Simulation summary

compound & space group & theory & volume of the unit cell (Z = 2) [Å³] \\
\hline
orthorhombic C1 Hf2 N3 Ti2 & Imm2, No. 44 & r2SCAN & 173.5 \\